Crystal  Space group  Case  Functional  Result
Cu2VTe4  P-42m, no. 111  -  rVV10  N(E) within ~0.4 eV of EF 0.695 states/eV per atom; GH 8.54 GPa; VRH Young's modulus 23.01 GPa; single-crystal elastic constant C11 47.24 GPa; single-crystal elastic constant C12 14.77 GPa; single-crystal elastic constant C13 17.77 GPa
FeCoNi6  Cmcm, no. 63  +1% biaxial strain in the (010) plane  DFT-HSE06  N(E) within ~0.4 eV of EF 0.299 states/eV per atom; spin polarisation of the electronic states near the Fermi level -28.35 %; largest atomic spin magnetic moment 3.414 μ_B
SrIr2Si2  Fmmm  -  DFT-r2SCAN  N(E) within ~0.4 eV of EF 0.257 states/eV per atom
Hf2V2C3  C2/m, no. 12  Y dopant on a Hf site (Y(Hf)), 1 in 10  vdW-DF3-opt2  N(E) within ~0.4 eV of EF 0.414 states/eV per atom
NiCu7Zn4  P-1, no. 2  neutral vacant Zn site (VZn) (site 2 of 2), 24-atom cell  DFT-r2SCAN  N(E) within ~0.4 eV of EF 0.342 states/eV per atom
Pt10InGa  C2/m, no. 12  -  optB86b-vdW  N(E) within ~0.4 eV of EF 0.836 states/eV per atom
Pt5S4Se3Te3  P3m1  neutral Te-on-S antisite (site 3 of 4), 45-atom cell  HSE06+D3(BJ)  N(E) within ~0.4 eV of EF 0.164 states/eV per atom
Hf6CoGa2  P-62m, no. 189  Mo dopant on a Hf site (MoHf) (13-fold site), 16.7% Mo  WC  N(E) within ~0.4 eV of EF 0.959 states/eV per atom